First-principles data

MnCo3 (space group No. 225) | DFT-r2SCAN | unit-cell volume (Z = 4) 184.2 Å³